{"compound": "Ba₂I₂O", "space_group": "Ibam, #72", "method": "r²SCAN+rVV10", "isochoric heat capacity (50 K) [J/(mol K)]": 68.5, "isochoric heat capacity (100 K) [J/(mol K)]": 95.5, "isochoric heat capacity (200 K) [J/(mol K)]": 113.5, "isochoric heat capacity (298 K) [J/(mol K)]": 119.0, "isochoric heat capacity (600 K) [J/(mol K)]": 123.0, "isochoric heat capacity (1000 K) [J/(mol K)]": 124.0}
{"compound": "CoSbAsO6", "space_group": "P-31c", "method": "r²SCAN+U", "isochoric heat capacity (50 K) [J/(mol K)]": 17.1, "isochoric heat capacity (100 K) [J/(mol K)]": 54.0, "isochoric heat capacity (200 K) [J/(mol K)]": 117.9, "isochoric heat capacity (298 K) [J/(mol K)]": 158.4, "isochoric heat capacity (600 K) [J/(mol K)]": 203.4, "isochoric heat capacity (1000 K) [J/(mol K)]": 216.9}